First-principles data

NaSbTe2 [P4mm] was studied in DFT-PBEsol, where its density equals 5.414 g/cm³, its mean distance to the nearest neighbour equals 2.924 Å, its lattice constant a equals 4.363 Å, its lattice constant c equals 6.443 Å and its mean distance from the Na site to its 6 nearest neighbours equals 3.131 Å. Measurements on NaSbTe2 (cubic, Fm-3m) find a density of 5.24 g/cm³ (X-ray density, metastable, quenched).